Calculated properties

Calculations on MnNi$_{2}$O$_{6}$Sn (space group No. 146) with r2SCAN+U yield an other spins edge below the valence band top of 0.10 eV and an other spins edge above the conduction band bottom of 0.98 eV.
With PET-OMat-S (machine-learned potential), we obtain for rock-salt cobalt monoxide a longitudinal speed of sound in a polycrystal of 6.348 km/s, a transverse speed of sound in a polycrystal of 3.305 km/s and an elastic Debye temperature of 513.4 K. Experimentally, it has a longitudinal speed of sound of 6.56 km/s (293 K), a transverse speed of sound of 3.32 km/s (293 K) and a Debye temperature of 513 K (298 K, from elastic constants).